According to PET-MAD-S 1.6 (machine-learned potential), trigonal HfSi3C2Ge2 (No. 156) has a volume of the unit cell of 118.1 Å³ and a number of atoms in the cell of 8.
At the GGA-PBE level, hexagonal tantalum indium sulfide (TaInS2) (No. 194) shows a volume of the unit cell of 172.7 Å³ and a number of atoms in the cell of 8.
At the PBE+U level, rhombohedral bismuth manganese nickel oxide (BiMnNi2O6) (No. 146) shows a volume of the unit cell (hexagonal axes) of 339.6 Å³ and a number of formula units Z of 3.
According to PET-OMat-S (machine-learned potential), trigonal vanadium hafnium tantalum carbide (VHfTaC3) (No. 164) has a volume of the unit cell of 130.8 Å³, a number of atoms in the cell of 12 and a volume per atom of 10.90 Å³.
At the r2SCAN+rVV10 level, rock-salt CaSe (No. 225) shows a volume of the unit cell (Z = 4) of 205.8 Å³.
At the SevenNet-l3i5 (machine-learned potential) level, W2RuPt (Pmm2) shows a volume of the unit cell (4 atoms) of 61.26 Å³.
According to vdW-DF2, tetragonal TiSiC2 (No. 115) has a volume of the unit cell of 49.47 Å³ and a number of formula units Z of 1.
At the PET-OMAD-S (machine-learned potential) level, cubic vanadium gallium sulfide (V4GaS8) (No. 216) shows a volume of the unit cell of 860.9 Å³, a number of formula units Z of 4 and a volume per atom of 16.56 Å³.
According to PET-OMat-S (machine-learned potential), cubic beryllium selenide (BeSe2) (No. 205) has a volume of the unit cell (Z = 4) of 210.3 Å³.
According to r2SCAN+rVV10, monoclinic sodium manganese vanadium telluride (Na2Mn2VTe6) (No. 12) has a volume of the unit cell (Z = 2) of 611.4 Å³.
At the r²SCAN level, Sc5SbSe5 (C2/m) shows a volume of the unit cell (22 atoms) of 505.6 Å³.
According to r²SCAN, Pd4BiAs (C2/c) has a volume of the unit cell (Z = 4) of 422.4 Å³.
According to r²SCAN, Ca4In2O (I41/amd) has a volume of the unit cell of 668.9 Å³ and a number of atoms in the cell of 28.
According to r²SCAN, ZrRhAg2 (I4/mmm) has a volume of the unit cell (Z = 2) of 135.9 Å³.
According to r2SCAN+D3(BJ)-ATM, trigonal Y3As2Bi (No. 164) has a volume of the unit cell of 158.8 Å³ and a number of atoms in the cell of 6.
At the r2SCAN+U level, monoclinic Mn2Na3Cl5F2 (No. 12) shows a volume of the unit cell of 514.1 Å³, a number of atoms in the cell of 24 and a volume per atom of 21.42 Å³.
At the PET-OMat-S (machine-learned potential) level, rhombohedral intermetallic Ni4AgPdSn2 (No. 160) shows a volume of the unit cell (hexagonal axes, 24 atoms) of 352.0 Å³.
According to HSE, triclinic SnZnCu2S3Se (No. 1) has a volume of the unit cell of 167.9 Å³, a number of formula units Z of 1 and a volume per atom of 20.99 Å³.
According to r2SCAN+rVV10, orthorhombic zinc niobium sulfide (ZnNb2S4) (No. 26) has a volume of the unit cell (Z = 2) of 260.8 Å³.
According to LDA, AlB2-type YB2 (P6/mmm) has a volume of the unit cell (3 atoms) of 34.77 Å³.
At the SevenNet-l3i5 (machine-learned potential) level, monoclinic magnesium zinc oxide (Mg5Zn2O7) (No. 12) shows a volume of the unit cell (Z = 2) of 274.5 Å³ and a volume per atom of 9.804 Å³.
At the r²SCAN level, tetragonal Zn2Ir2NiGeSb (No. 129) shows a volume of the unit cell of 239.0 Å³ and a number of atoms in the cell of 14.
At the GFN1-xTB (tight binding) level, trigonal In4NP2As (No. 156) shows a volume of the unit cell of 195.9 Å³, a number of formula units Z of 1 and a volume per atom of 24.49 Å³.
According to HSE, tetragonal intermetallic Mg2Nb2Ti (No. 139) has a volume of the unit cell (Z = 2) of 188.8 Å³.
At the PET-OMat-S (machine-learned potential) level, tetragonal intermetallic Mo2Co (No. 140) shows a volume of the unit cell of 167.8 Å³ and a number of atoms in the cell of 12.
At the r²SCAN level, trigonal lithium hafnium nitride (Li2HfN2) (No. 164) shows a volume of the unit cell of 49.45 Å³ and a number of formula units Z of 1.
At the SevenNet-l3i5 (machine-learned potential) level, In6P2SbAs3 (Pm) shows a volume of the unit cell of 355.2 Å³, a number of formula units Z of 1 and a volume per atom of 29.60 Å³.
According to HSE, Al5N3O3 (Pmm2) has a volume of the unit cell of 124.2 Å³, a number of atoms in the cell of 11 and a volume per atom of 11.29 Å³.
At the GGA-PBE level, orthorhombic Ag2IBr (No. 74) shows a volume of the unit cell of 865.1 Å³, a number of formula units Z of 8 and a volume per atom of 27.03 Å³.
According to r2SCAN+rVV10, PbS (P63mc) has a volume of the unit cell (Z = 2) of 108.0 Å³.
According to r²SCAN, rhombohedral Sc4AsSe3 (No. 166) has a volume of the unit cell (hexagonal axes) of 490.3 Å³, a number of atoms in the cell of 24 and a volume per atom of 20.43 Å³.
At the GGA-PBEsol level, trigonal WTa4CN4 (No. 156) shows a volume of the unit cell (Z = 1) of 106.4 Å³.